According to DFT (PBEsol), LaTa₂Sn₂ in I4/mmm has a unit-cell volume (Z = 2) of 232.9 Å³. According to hybrid DFT (HSE06), Tl₂LaCl₅ in Pnma has a unit-cell volume (32 atoms) of 983.4 Å³. According to r²SCAN+rVV10, ordered ZrBr₁.₅Cl₀.₅ in P6̄m2 has a unit-cell volume (12 atoms) of 288.1 Å³ and a volume per atom of 24.01 Å³. At the DFT (PBEsol) level, Ca₂Pd₂Bi in C2/c shows a unit-cell volume (20 atoms) of 455.6 Å³.